Computed values

formula & space group & case & theory & result \\
\hline
NiCo$_{2}$PdGe$_{4}$ & Pm & - & GGA-PBEsol & density of states within about 0.2 eV of the Fermi level 0.392 states/eV per atom \\
Ni7Pt2 & P-62m & - & GGA-PBEsol & density of states within about 0.2 eV of the Fermi level 1.781 states/eV per atom; spin polarisation near the Fermi level -73.85 %; shear modulus (Hill average) 46.57 GPa; Young's modulus (Hill average) 130.9 GPa; elastic constant C11 319.1 GPa; elastic constant C12 231.4 GPa \\
Ti2WP2 & P4/mbm & - & HSE12s & density of states within about 0.2 eV of the Fermi level 0.379 states/eV per atom \\
CoNi2Ge4 & R-3m & on the lattice of PdNi2Ge4 & GAM & density of states within about 0.2 eV of the Fermi level 0.491 states/eV per atom \\